DFT results

formula, space group, system, functional, remark, result
Zr2AuZn, P4mm, -, hybrid DFT (HSE06), -, average DOS within approximately ±0.2 eV of the Fermi level 0.250 states/eV per atom; average electron speed at the Fermi level 6.538 10⁵ m/s
RuCu3Al5, "I-4m2, No. 119", "ε_[100] = +1.2%, uniaxial", DFT (r2SCAN), -, average DOS within approximately ±0.2 eV of the Fermi level 0.449 states/eV per atom; strain-induced change in total energy 0.902 meV atom⁻¹; uniaxial stress σ (positive in tension) 1.653 GPa
NbRuNiAl, "F-43m, No. 216", -, hybrid DFT (HSE06), -, average DOS within approximately ±0.2 eV of the Fermi level 0.664 states/eV per atom; average electron speed at the Fermi level 4.085 10⁵ m/s; second-order elastic constant C11 183.7 GPa; second-order elastic constant C12 240.3 GPa; second-order elastic constant C44 101.1 GPa
LaSn2, "P-3m1, No. 164", -, vdW-DF2, -, average DOS within approximately ±0.2 eV of the Fermi level 0.827 states/eV per atom; average electron speed at the Fermi level 4.981 10⁵ m/s
L12 TiCo3, Pm-3m, +0.75% biaxial strain in the (001) plane, SOGGA, -, average DOS within approximately ±0.2 eV of the Fermi level 1.280 states/eV per atom; average electron speed at the Fermi level 2.316 10⁵ m/s; near-E_F spin polarization -49.17 %; maximum atom-resolved spin moment 1.007 Bohr magnetons; strain-induced change in total energy 0.705 meV atom⁻¹; mean biaxial stress (tension positive) 1.821 GPa
CaCu2Zn2 (100) surface, "I4/mmm, No. 139", 4.1 Å thick, hybrid DFT (HSE06), -, average DOS within approximately ±0.2 eV of the Fermi level 0.344 states/eV per atom
HgMgSe2, "Pmmn, No. 59", -, r2SCAN+rVV10, -, average DOS within approximately ±0.2 eV of the Fermi level 0.144 states/eV per atom
YPt3P, "P4mm, No. 99", -, DFT (r2SCAN), -, average DOS within approximately ±0.2 eV of the Fermi level 0.434 states/eV per atom
V4SiSb2 (101) surface, "I4/mcm, No. 140", 8.4 Å thick, DFT (r2SCAN), -, average DOS within approximately ±0.2 eV of the Fermi level 0.753 states/eV per atom
Ti4InN2S, "P-6m2, No. 187", biaxially strained by -2.4% in the (11-20) plane, HSEsol, -, average DOS within approximately ±0.2 eV of the Fermi level 0.368 states/eV per atom; strain-induced change in total energy 18.79 meV atom⁻¹; mean biaxial stress (tension positive) -10.19 GPa
Zr2CoSi2, C2/m, -1% uniaxial strain along [100], GAM, -, average DOS within approximately ±0.2 eV of the Fermi level 0.659 states/eV per atom; strain-induced change in total energy 1.390 meV atom⁻¹; uniaxial stress σ (positive in tension) -2.738 GPa
Co3Fe, "Pmmn, No. 59", -, DFT (r2SCAN), -, average DOS within approximately ±0.2 eV of the Fermi level 1.023 states/eV per atom; near-E_F spin polarization -77.66 %; maximum atom-resolved spin moment 2.779 Bohr magnetons
La3Rh2In3, "P-62m, No. 189", -, DFT (r2SCAN), -, average DOS within approximately ±0.2 eV of the Fermi level 0.680 states/eV per atom
FeCoNi2 (11-20) surface, "P-3m1, No. 164", 4.9 Å thick, hybrid DFT (HSE06), "doubtful: the run may have ended in a false, metastable or unconverged electronic or spin state", average DOS within approximately ±0.2 eV of the Fermi level 0.152 states/eV per atom; near-E_F spin polarization 61.25 %
Zr4PSe5, C2/m, -, DFT (r2SCAN), -, average DOS within approximately ±0.2 eV of the Fermi level 0.318 states/eV per atom
SrIr2In2 (100) surface, "I4/mmm, No. 139", 4.5 Å thick, hybrid DFT (HSE06), doubtful, average DOS within approximately ±0.2 eV of the Fermi level 0.473 states/eV per atom
ZrZn2, "P63/mmc, No. 194", -, vdW-DF3-opt2, -, average DOS within approximately ±0.2 eV of the Fermi level 0.328 states/eV per atom
NiAs-type SnCu, "P63/mmc, No. 194", "(0001) plane strained biaxially by +2%, remaining dimensions unchanged", DFT (r2SCAN), -, average DOS within approximately ±0.2 eV of the Fermi level 0.326 states/eV per atom; average electron speed at the Fermi level 11.92 10⁵ m/s; strain-induced change in total energy 9.459 meV atom⁻¹; mean biaxial stress (tension positive) 3.819 GPa
HfNb2P, "Cmcm, No. 63", under an applied pressure of 5 GPa, DFT-PBEsol, -, average DOS within approximately ±0.2 eV of the Fermi level 0.460 states/eV per atom
Au8Ag3Al2 (010) surface, "Cmmm, No. 65", 14.9 Å thick, DFT (r2SCAN), doubtful, average DOS within approximately ±0.2 eV of the Fermi level 0.230 states/eV per atom
ScPtAu2, "P4/mmm, No. 123", constrained to the ScPtPd2 lattice, r2SCAN+SOC, -, average DOS within approximately ±0.2 eV of the Fermi level 0.756 states/eV per atom
1T-vanadium disulfide, -, shear strain of +3.38% between the [11-20] and [0001] directions, DFT (r2SCAN), -, average DOS within approximately ±0.2 eV of the Fermi level 0.337 states/eV per atom; average electron speed at the Fermi level 1.499 10⁵ m/s; near-E_F spin polarization 69.49 %; maximum atom-resolved spin moment 1.092 Bohr magnetons
Hf2Pt2Co2ZnGa, "P-4m2, No. 115", under an applied pressure of 4.5 GPa, vdW-DF2, -, average DOS within approximately ±0.2 eV of the Fermi level 0.657 states/eV per atom; near-E_F spin polarization -20.25 %; maximum atom-resolved spin moment 0.926 Bohr magnetons
Nb3MoAl2C2, "P3m1, No. 156", -, HSE03, -, average DOS within approximately ±0.2 eV of the Fermi level 0.331 states/eV per atom
Ti2PSe2, "R-3m, No. 166", -, OFR2, -, average DOS within approximately ±0.2 eV of the Fermi level 0.418 states/eV per atom
Hf2SSe2Te, "P3m1, No. 156", -, rev-vdW-DF2, -, average DOS within approximately ±0.2 eV of the Fermi level 0.219 states/eV per atom
CeCo3B2, "P6/mmm, No. 191", -, DFT (r2SCAN), -, average DOS within approximately ±0.2 eV of the Fermi level 0.481 states/eV per atom
B2 PtAl, Pm-3m, -, MS1, -, average DOS within approximately ±0.2 eV of the Fermi level 0.330 states/eV per atom; average electron speed at the Fermi level 9.484 10⁵ m/s
TiAu4 (100) surface, "I4/m, No. 87", 12.9 Å thick, DFT-PBEsol, -, average DOS within approximately ±0.2 eV of the Fermi level 0.534 states/eV per atom
AuMgCu2, "P4/mmm, No. 123", -, DFT (LDA), -, average DOS within approximately ±0.2 eV of the Fermi level 0.293 states/eV per atom; average electron speed at the Fermi level 9.944 10⁵ m/s
Pd4Ge, Cmmm, "(100) surface, 6.0 Å film", rev-vdW-DF2, doubtful, average DOS within approximately ±0.2 eV of the Fermi level 0.550 states/eV per atom
Ge4SiC, "P3m1, No. 156", under an applied pressure of 15 GPa, rSCAN, -, average DOS within approximately ±0.2 eV of the Fermi level 0.149 states/eV per atom